DFT results

Q: What does r2SCAN+rVV10 give for Na$_3$BaEu$_2$BiSb$_2$ in Amm2, orthorhombic?
A: The magnetic moment is 0.00 μB per formula unit.

Q: What does LDA give for ferrous selenide in P6$_3$/mmc, hexagonal (remark: doubtful: it relaxed to a cell whose proportions differ from the given one's by over 8%)?
A: The magnetic moment is 0.00 μB/formula unit.

Q: What does PBEsol give for Eu$_2$SeTe in Pmmn, orthorhombic (remark: another spin order may be lower)?
A: The magnetic moment is 13.93 μB per formula unit.

Task: estimate the r2SCAN result for Zn$_2$Ti$_5$N$_4$ in P$\bar{3}$m1, trigonal.
Answer: net magnetic moment 0.00 μB per formula unit

Task: estimate the r2SCAN result for Ca$_3$FeN$_3$ in P6$_3$/m, hexagonal.
Answer: magnetic moment 0.00 μB per formula unit

Q: What does r2SCAN give for La$_2$NiPt in Amm2, orthorhombic?
A: The magnetic moment is 0.00 μB/formula unit.

Task: estimate the LDA result for Ba$_2$OsGaO$_6$ in Fm$\bar{3}$m, cubic (remark: not the ground state).
Answer: total magnetic moment 1.98 μB/formula unit

Q: What does r2SCAN give for FeGa in Pnma, orthorhombic (remark: the magnetic order is undecided)?
A: The magnetic moment is 2.47 μB per formula unit.

Task: estimate the r2SCAN+rVV10 result for H6SiC2P2O6 in R-3.
Answer: magnetic moment 0.00 μB/formula unit

Q: What does r2SCAN give for MnFeB in P$\bar{1}$, triclinic?
A: The magnetic moment is 0.00 μB per formula unit.

Task: estimate the optB86b-vdW result for CuTl$_2$P in R3m, rhombohedral.
Answer: net magnetic moment per formula unit 0.00 μB

Q: What does r2SCAN give for CuFe4AlS8 in R3m (remark: the magnetic order is undecided)?
A: The total magnetic moment is 0.00 μB per formula unit.

Task: estimate the PBEsol result for Hf$_5$MoCo$_4$ in P4/mmm, tetragonal (remark: another spin order may be lower).
Answer: net moment 1.45 μB per formula unit

Q: What does r2SCAN give for CaCu5-type YCo$_5$?
A: The magnetic moment is 7.95 μB per formula unit.

Q: What does PBEsol give for FeCoMn$_4$ in P2$_1$/m, monoclinic (remark: doubtful)?
A: The magnetic moment per formula unit is 0.36 μB.

Task: estimate the r2SCAN result for K2NiF4-type Ba$_2$ZrO$_4$.
Answer: magnetic moment 0.00 μB per formula unit